Calculated properties

formula; symmetry; case; method; remark; result
CuGaSe4Si; I-4; (110) surface plane, half a layer of SiSe2 termination above CuGaSe2, from the bulk band edges; HSE; -; surface ionization energy 6.51 eV
AgO6V2; P-1; (100) surface plane, 13.8 Å thick layer; HISS; doubtful; surface ionization energy 8.47 eV
CsN2Nb; Fd-3m; (110) surface plane, half a layer of N termination above CsNbN, from the bulk band edges; HSE; -; surface ionization energy 3.09 eV
N3WY; C2/c; (110) surface plane; r²SCAN; -; surface ionization energy 5.40 eV
thortveitite-type magnesium diarsenate; C2/m; (110) surface plane; r²SCAN; -; surface ionization energy 7.99 eV
GeTe6V; C2/m; (201) surface plane, half a layer of Te termination above Te, Te, half a layer of Te and V, from the bulk band edges; r2SCAN+rVV10; -; surface ionization energy 4.74 eV
Ge3N4O3Y2; -; thin film exposing the (100) face, around 8 Å in thickness, indices relative to the ordered structure's axes, outermost N exchanged for As; HSE; -; ionization energy 5.88 eV
cobalt phosphosulphide; P21/c; (010) surface plane, 13.4 Å thick layer; HSE; -; surface ionization energy 5.26 eV
BiGaPt2Ti2; I-42d; (101) surface plane, TiBi termination above Pt, from the bulk band edges; r²SCAN; -; surface ionization energy 4.42 eV
Ba3O5Ti; I4/mcm; (101) surface plane, half a layer of O termination above O and Ba, from the bulk band edges; HSE; -; surface ionization energy 4.96 eV
Mg2B24C; P-4n2; (001) surface, ending in half a plane of B over 10 B, from the bulk band edges; HSE; -; surface ionization energy 6.38 eV
dysprosium sesquisulfide; R-3c; (0001) surface plane; r²SCAN; 4f levels left out; surface ionization energy 7.63 eV